DFT results

* Ga4AlPSb4 (R3m): PET-MAD-S 1.6 (machine-learned potential) (remark: without LO-TO splitting) top zone-centre optical mode 350 cm-1
* α'-Sr2SiO4, mobile holes (h⁺): r2SCAN+SOC (S²σ/τ)_max at room temperature 13 ×10¹⁰ W/(m K² s)
* SrLa2InO (No. 123): r2SCAN+rVV10 ratio of absorption cross-section to particle volume for a small sphere suspended in water at wavelengths of 400 to 700 nm 25 μm²/μm³, ratio of absorption cross-section to particle volume for a small sphere suspended in water at wavelengths of 700 to 1350 nm 5.1 μm²/μm³
* Sr2CrWO6 (I4/mmm): HSE06 hybrid DFT calculated min. direct gap 0.85 eV